r2SCAN run on BeCdO4Si [I-4] finished: unit cell volume = 157.9 Å³, number of atoms in the cell = 14, volume per atom = 11.28 Å³
PET-OMat-S (machine-learned potential) run on Ta2Cr3Cu [R-3m] finished: volume of the conventional unit cell (hexagonal axes) = 247.3 Å³, number of atoms in the cell = 18, volume per atom = 13.74 Å³
rev-vdW-DF2 run on SnGeSe2 [P4/nmm] finished: unit cell volume (8 atoms) = 208.1 Å³, volume per atom = 26.02 Å³
HSE06 run on Fe3PbGe2 [P-6m2] finished: conventional cell volume (6 atoms) = 106.6 Å³
SevenNet-l3i5 (machine-learned potential) run on Ge4Pb3S3Se4 [R3m] finished: cell volume (hexagonal axes) = 1045 Å³, number of formula units Z = 3
MACE-MPA-0 (machine-learned potential) run on FeHfF6 [R-3] finished: volume of the conventional unit cell (hexagonal axes, Z = 3) = 418.4 Å³
MS-B86bl run on TiIrCuAl [F-43m] finished: cell volume (16 atoms) = 223.4 Å³
r2SCAN run on As4BaMg5 [P-3m1] finished: volume of the unit cell = 239.2 Å³, number of formula units Z = 1, volume per atom = 23.92 Å³
r2SCAN run on LaCu3Ni4O12 [Im-3] finished: unit cell volume (Z = 2) = 376.0 Å³, volume per atom = 9.400 Å³
r2SCAN run on Cd2Ga4Ge2Sr3Zn4 [I4/mmm] finished: unit cell volume (30 atoms) = 634.2 Å³
MACE-MPA-0 (machine-learned potential) run on Au2GaY3 [P4/mmm] finished: unit cell volume (Z = 1) = 140.4 Å³
PBEsol run on CuNi5Sn6 [P-3m1] finished: volume of the unit cell (Z = 1) = 203.9 Å³